Simulation summary

DFT (r2SCAN) gives YMg₃Pd₁₂ (P4/mmm) a unscreened plasma energy of free electrons of 4.37 eV, a least unscreened plasma energy over polarisations of 3.89 eV, a plasmonic quality −ε1/ε2 at 633 nm of 0.05, a sunlight absorbed by an opaque piece of 38 %, a daylight through a 10 nm film of 25 % and a width of hyperbolic range of 0.00 eV.
DFT (r2SCAN) gives La2Pd4Pt2Ge (I4/mmm) a unscreened plasma energy of free electrons of 2.43 eV, a least unscreened plasma energy over polarisations of 2.11 eV, a lowest plasmon of 10.80 eV, a sunlight absorbed by an opaque piece of 46 %, a daylight through a 10 nm film of 29 % and a width of hyperbolic range of 0.00 eV.
DFT (r2SCAN) gives AuGeAs2 (I-42d) a unscreened plasma energy of free electrons of 3.65 eV, a lowest plasmon of 15.31 eV, a plasmonic quality −ε1/ε2 at 633 nm of 0.00, a sunlight absorbed by an opaque piece of 53 %, a daylight through a 10 nm film of 41 % and a width of hyperbolic range of 0.00 eV.
DFT (r2SCAN) gives BaAgSi (Immm) a unscreened plasma energy of free electrons of 3.16 eV, a least unscreened plasma energy over polarisations of 1.48 eV, a lowest plasmon of 9.93 eV, a plasmonic quality −ε1/ε2 at 633 nm of 0.41 and a sunlight absorbed by an opaque piece of 51 %.
DFT (r2SCAN) gives LiMgPdSn-type TiFeCoSn a unscreened plasma energy of free electrons of 3.45 eV, a lowest plasmon of 18.60 eV, a sunlight absorbed by an opaque piece of 48 %, a daylight through a 10 nm film of 21 % and a mean interband ε2 from 800 to 2500 nm of 22.
DFT (r2SCAN) predicts that Yb₂Au₃Sn₂ (R3̄m) has a unscreened plasma energy of free electrons of 2.72 eV, a least unscreened plasma energy over polarisations of 2.03 eV, a lowest plasmon of 12.43 eV, a plasmonic quality −ε1/ε2 at 633 nm of 0.01, a sunlight absorbed by an opaque piece of 38 % and a daylight through a 10 nm film of 20 %.
DFT (r2SCAN) gives Hf3Fe2Pd (P4/mmm) a unscreened plasma energy of free electrons of 4.78 eV, a least unscreened plasma energy over polarisations of 4.49 eV, a lowest plasmon of 13.74 eV, a sunlight absorbed by an opaque piece of 45 %, a daylight through a 10 nm film of 26 % and a width of hyperbolic range of 0.00 eV.
r2SCAN+rVV10 gives Sr₂CaPd₃Bi₄ (P4̄m2) a unscreened plasma energy of free electrons of 2.78 eV, a least unscreened plasma energy over polarisations of 1.66 eV, a lowest plasmon of 11.84 eV, a sunlight absorbed by an opaque piece of 51 %, a daylight through a 10 nm film of 42 % and a width of hyperbolic range of 0.00 eV.
DFT (r2SCAN) gives Ni₂H (P3̄m1) a unscreened plasma energy of free electrons of 4.66 eV, a least unscreened plasma energy over polarisations of 4.11 eV, a lowest plasmon of 20.27 eV, a plasmonic quality −ε1/ε2 at 633 nm of 0.53, a sunlight absorbed by an opaque piece of 33 % and a daylight through a 10 nm film of 25 %.
r2SCAN+rVV10 predicts that La₄BiPSe₂ (P2/m) has a unscreened plasma energy of free electrons of 3.43 eV, a least unscreened plasma energy over polarisations of 3.16 eV, a lowest plasmon of 1.37 eV, a width of clear window above plasmon of 0.26 eV, a sunlight absorbed by an opaque piece of 63 % and a daylight through a 10 nm film of 55 %.
DFT (r2SCAN) gives Rh2SnSi (P21/c) a unscreened plasma energy of free electrons of 3.83 eV, a least unscreened plasma energy over polarisations of 2.61 eV, a lowest plasmon of 19.04 eV, a sunlight absorbed by an opaque piece of 49 %, a daylight through a 10 nm film of 26 % and a width of hyperbolic range of 0.00 eV.
DFT (r2SCAN) predicts that LaAu₂Sn (P6₃/mmc) has a unscreened plasma energy of free electrons of 4.32 eV, a least unscreened plasma energy over polarisations of 3.03 eV, a lowest plasmon of 12.27 eV, a plasmonic quality −ε1/ε2 at 633 nm of 0.04, a sunlight absorbed by an opaque piece of 42 % and a daylight through a 10 nm film of 30 %.
DFT (r2SCAN) predicts that Ca₂IrCu₃Ga₄ (P4̄m2) has a unscreened plasma energy of free electrons of 4.95 eV, a least unscreened plasma energy over polarisations of 2.58 eV, a lowest plasmon of 13.98 eV, a plasmonic quality −ε1/ε2 at 633 nm of 1.0, a sunlight absorbed by an opaque piece of 30 % and a daylight through a 10 nm film of 33 %.
DFT (r2SCAN) gives Y₄ZrAl₅ (P4/mmm) a unscreened plasma energy of free electrons of 3.11 eV, a least unscreened plasma energy over polarisations of 2.46 eV, a lowest plasmon of 14.04 eV, a plasmonic quality −ε1/ε2 at 633 nm of 0.05, a sunlight absorbed by an opaque piece of 42 % and a daylight through a 10 nm film of 18 %.
DFT (r2SCAN) gives Ca2Pt4Ga3Si (P-4m2) a unscreened plasma energy of free electrons of 4.01 eV, a least unscreened plasma energy over polarisations of 2.88 eV, a lowest plasmon of 13.76 eV, a plasmonic quality −ε1/ε2 at 633 nm of 0.70, a sunlight absorbed by an opaque piece of 33 % and a daylight through a 10 nm film of 30 %.
DFT (r2SCAN) gives La₆NiSn₂ (Fm3̄m) a unscreened plasma energy of free electrons of 2.99 eV, a lowest plasmon of 9.55 eV, a plasmonic quality −ε1/ε2 at 633 nm of 0.20, a sunlight absorbed by an opaque piece of 42 %, a daylight through a 10 nm film of 31 % and a mean interband ε2 from 800 to 2500 nm of 40.
DFT (r2SCAN) predicts that UNi₂Ge₂ (I4/mmm) has a unscreened plasma energy of free electrons of 3.40 eV, a least unscreened plasma energy over polarisations of 2.65 eV, a lowest plasmon of 16.73 eV, a plasmonic quality −ε1/ε2 at 633 nm of 0.03, a sunlight absorbed by an opaque piece of 47 % and a daylight through a 10 nm film of 36 %.
r2SCAN+rVV10 gives In₃GaBi₂ (Pmc2₁) a unscreened plasma energy of free electrons of 5.29 eV, a least unscreened plasma energy over polarisations of 4.74 eV, a lowest plasmon of 11.85 eV, a plasmonic quality −ε1/ε2 at 633 nm of 0.81, a sunlight absorbed by an opaque piece of 23 % and a daylight through a 10 nm film of 13 %.
DFT (r2SCAN) predicts that Zr₅Ni₂Pt (I4/mcm) has a unscreened plasma energy of free electrons of 2.12 eV, a least unscreened plasma energy over polarisations of 1.55 eV, a lowest plasmon of 16.07 eV, a plasmonic quality −ε1/ε2 at 633 nm of 0.21, a sunlight absorbed by an opaque piece of 38 % and a daylight through a 10 nm film of 24 %.
DFT (r2SCAN) gives Zr₆CoPt₂ (Amm2) a unscreened plasma energy of free electrons of 2.62 eV, a least unscreened plasma energy over polarisations of 1.80 eV, a lowest plasmon of 14.71 eV, a plasmonic quality −ε1/ε2 at 633 nm of 0.07, a sunlight absorbed by an opaque piece of 38 % and a daylight through a 10 nm film of 21 %.
DFT (r2SCAN) gives La2Ag4InSn3 (P-4m2) a unscreened plasma energy of free electrons of 3.87 eV, a least unscreened plasma energy over polarisations of 2.91 eV, a lowest plasmon of 11.67 eV, a plasmonic quality −ε1/ε2 at 633 nm of 0.06, a sunlight absorbed by an opaque piece of 43 % and a daylight through a 10 nm film of 26 %.
DFT (r2SCAN) gives Mg2NiZn3 (R-3m) a unscreened plasma energy of free electrons of 5.70 eV, a least unscreened plasma energy over polarisations of 5.34 eV, a lowest plasmon of 12.79 eV, a plasmonic quality −ε1/ε2 at 633 nm of 0.21, a sunlight absorbed by an opaque piece of 33 % and a daylight through a 10 nm film of 16 %.
DFT (r2SCAN) predicts that LiPd₃Al (Cmcm) has a unscreened plasma energy of free electrons of 6.20 eV, a least unscreened plasma energy over polarisations of 5.99 eV, a lowest plasmon of 16.68 eV, a plasmonic quality −ε1/ε2 at 633 nm of 0.75, a sunlight absorbed by an opaque piece of 32 % and a daylight through a 10 nm film of 35 %.
DFT (r2SCAN) predicts that Y₆AuSe₃S₂ (C2/m) has a unscreened plasma energy of free electrons of 2.42 eV, a least unscreened plasma energy over polarisations of 2.21 eV, a lowest plasmon of 16.43 eV, a plasmonic quality −ε1/ε2 at 633 nm of 0.48, a sunlight absorbed by an opaque piece of 49 % and a daylight through a 10 nm film of 51 %.
DFT (r2SCAN) predicts that BaSr₂Ga₄ (Immm) has a unscreened plasma energy of free electrons of 2.47 eV, a least unscreened plasma energy over polarisations of 1.95 eV, a lowest plasmon of 10.54 eV, a plasmonic quality −ε1/ε2 at 633 nm of 0.01, a sunlight absorbed by an opaque piece of 54 % and a daylight through a 10 nm film of 37 %.
DFT (r2SCAN) predicts that SrAu₆Zn (P4/mmm) has a unscreened plasma energy of free electrons of 5.28 eV, a least unscreened plasma energy over polarisations of 5.16 eV, a plasmonic quality −ε1/ε2 at 633 nm of 1.2, a sunlight absorbed by an opaque piece of 30 %, a daylight through a 10 nm film of 41 % and a width of hyperbolic range of 0.00 eV.
DFT (r2SCAN) predicts that Pd₆AuBi (P4/mmm) has a unscreened plasma energy of free electrons of 4.18 eV, a least unscreened plasma energy over polarisations of 3.90 eV, a plasmonic quality −ε1/ε2 at 633 nm of 0.38, a sunlight absorbed by an opaque piece of 35 %, a daylight through a 10 nm film of 21 % and a width of hyperbolic range of 0.00 eV.
DFT (r2SCAN) gives YMg₂Pt₉ (P4/mmm) a unscreened plasma energy of free electrons of 4.87 eV, a least unscreened plasma energy over polarisations of 3.79 eV, a sunlight absorbed by an opaque piece of 35 %, a daylight through a 10 nm film of 15 %, a width of hyperbolic range of 0.00 eV and a mean interband ε2 from 800 to 2500 nm of 37.
DFT (r2SCAN) predicts that FeCoB₂ (Pmn2₁) has a unscreened plasma energy of free electrons of 2.97 eV, a least unscreened plasma energy over polarisations of 2.83 eV, a plasmonic quality −ε1/ε2 at 633 nm of 0.02, a sunlight absorbed by an opaque piece of 43 %, a daylight through a 10 nm film of 21 % and a width of hyperbolic range of 0.00 eV.
DFT (r2SCAN) predicts that Ca2PdGa2 (C2/m) has a unscreened plasma energy of free electrons of 3.28 eV, a least unscreened plasma energy over polarisations of 2.06 eV, a lowest plasmon of 12.17 eV, a plasmonic quality −ε1/ε2 at 633 nm of 0.55, a sunlight absorbed by an opaque piece of 37 % and a daylight through a 10 nm film of 33 %.
DFT (r2SCAN) predicts that La₂ScZn₃Ga₄ (P4̄m2) has a unscreened plasma energy of free electrons of 2.86 eV, a least unscreened plasma energy over polarisations of 1.18 eV, a lowest plasmon of 13.19 eV, a plasmonic quality −ε1/ε2 at 633 nm of 0.17, a sunlight absorbed by an opaque piece of 40 % and a daylight through a 10 nm film of 21 %.
DFT (r2SCAN) predicts that La2Ni4InSn3 (P-4m2) has a unscreened plasma energy of free electrons of 4.10 eV, a least unscreened plasma energy over polarisations of 3.40 eV, a lowest plasmon of 13.08 eV, a plasmonic quality −ε1/ε2 at 633 nm of 0.13, a sunlight absorbed by an opaque piece of 44 % and a daylight through a 10 nm film of 38 %.